AlSiTe3 in C2/m / rev-vdW-DF2 / cell volume V: 584.6 Å³ / number of atoms in the cell: 20
RbKAg<sub>2</sub>Te<sub>2</sub> in P4mm / HSEsol / cell volume V (6 atoms): 184.7 Å³
brucite-type Fe(OH)<sub>2</sub> / r2SCAN+U+rVV10 / unit cell volume: 41.20 Å³ / number of formula units Z: 1 / volume per atom: 8.240 Å³
Tl<sub>2</sub>Sc<sub>2</sub>As<sub>2</sub>O in I4/mmm / r2SCAN+rVV10 / volume of the conventional unit cell: 315.6 Å³ / number of formula units Z: 2 / volume per atom: 22.54 Å³
ZrS<sub>2</sub> in P4<sub>2</sub>/nmc / GFN1-xTB (tight binding) / unit-cell volume: 125.7 Å³ / number of formula units Z: 2
MnFePdSi in F-43m / PET-OMat-S (machine-learned potential) / unit-cell volume: 202.6 Å³ / number of atoms in the cell: 16
SnGe<sub>3</sub> in I-42d / LAK / volume of the unit cell: 437.4 Å³ / number of formula units Z: 4
YFe<sub>5</sub>PS<sub>3</sub> in Pm / r2SCAN / cell volume V: 160.3 Å³ / number of formula units Z: 1
NaCuNiF<sub>6</sub> in P-31c / r2SCAN+U / cell volume (Z = 2): 220.7 Å³
CS2 in P42/mnm / MACE-MPA-0+D3(BJ) (machine-learned potential) (remark: doubtful: it relaxed to a cell whose proportions differ from the given one's by over 8%) / unit-cell volume: 167.2 Å³ / number of formula units Z: 2 / volume per atom: 27.87 Å³
Ta<sub>3</sub>B<sub>2</sub> in P4/mbm / MACE-MPA-0 (machine-learned potential) / conventional cell volume: 126.9 Å³ / number of formula units Z: 2 / volume per atom: 12.69 Å³
K2Pd in P6/mmm / PET-OMAD-S (machine-learned potential) / cell volume: 84.35 Å³ / number of atoms in the cell: 3
NbV<sub>3</sub>Au<sub>4</sub>Al<sub>4</sub> in C2/m / PBEsol (remark: not the ground state) / unit cell volume (24 atoms): 372.3 Å³
VO<sub>2</sub> in P3<sub>1</sub>21 / PBE / unit cell volume: 168.3 Å³ / number of formula units Z: 3
SrCaPt<sub>2</sub>Zn in Imm2 / PET-OMat-S (machine-learned potential) / volume of the conventional unit cell: 227.8 Å³ / number of atoms in the cell: 10
Y<sub>3</sub>MoO<sub>7</sub> in C222<sub>1</sub> / r2SCAN+U / cell volume (Z = 4): 575.5 Å³
PbCdSeS in R3m / PBEsol / cell volume V (hexagonal axes, 12 atoms): 294.3 Å³
Ta2VC3 in C2/c / PET-OMat-S (machine-learned potential) / unit cell volume (Z = 4): 255.2 Å³
Po2As2Se in C2/m / r2SCAN+D3(BJ) / unit cell volume (Z = 2): 276.9 Å³ / volume per atom: 27.69 Å³
MgHf<sub>2</sub>Rh<sub>5</sub>B<sub>2</sub> in P4/mbm / PBE / cell volume (Z = 2): 276.0 Å³
Ni(OH)<sub>2</sub> in P-3m1 / r2SCAN / cell volume V (Z = 1): 38.40 Å³ / volume per atom: 7.680 Å³
ScBi<sub>2</sub>GaO<sub>6</sub> in R3 / PBE / volume of the unit cell (hexagonal axes, Z = 3): 399.9 Å³
Tutton salt Rb<sub>2</sub>Mn(SeO<sub>4</sub>)<sub>2</sub>·6H<sub>2</sub>O / r2SCAN+U / cell volume V (62 atoms): 737.2 Å³
Cs3Bi5Cu2S10 in Pnnm / r2SCAN+rVV10 / unit cell volume (40 atoms): 1094 Å³
CdCoF<sub>4</sub> in Cmmm / PBEsol / unit cell volume (Z = 2): 159.6 Å³
WMo<sub>2</sub>Se<sub>6</sub> in P-6m2 / r2SCAN+rVV10 / volume of the unit cell: 192.1 Å³ / number of atoms in the cell: 9
tetragonal Pt<sub>2</sub>Si / PET-OMat-S (machine-learned potential) / unit cell volume: 94.45 Å³ / number of atoms in the cell: 6
SrZn<sub>2</sub>P<sub>2</sub> in P-3m1 / AM05 / conventional cell volume (Z = 1): 100.2 Å³
TiSnSe4 in Imma / PBE+rVV10L / unit cell volume: 599.5 Å³ / number of formula units Z: 4 / volume per atom: 24.98 Å³
CsCl-type InRh in Pm-3m / PBE / volume of the conventional unit cell (2 atoms): 34.36 Å³
NiAs-type CrTe in P63/mmc / HSE06 / cell volume V: 94.94 Å³ / number of atoms in the cell: 4 / volume per atom: 23.73 Å³
Ge5C3 in P-43m / PBE / volume of the conventional unit cell: 118.9 Å³ / number of atoms in the cell: 8 / volume per atom: 14.87 Å³